When RbPd(SO4)2 [C2/m] is calculated with DFT-r2SCAN, the conventional cell volume is 357.1 Å³, the number of formula units Z is 2 and the volume per atom is 14.88 Å³.

We ran DFT-PBEsol on cubic RuPdAs [#216] and found that its cell volume V (Z = 4) is 186.5 Å³.

We ran EAM (force field) on orthorhombic TiPt3 [#59] and found that its unit-cell volume (8 atoms) is 125.1 Å³.

When Li8TiO6 [R-3] is calculated with PET-OMAD-S (machine-learned potential), the unit-cell volume (hexagonal axes) is 367.5 Å³ and the number of formula units Z is 3.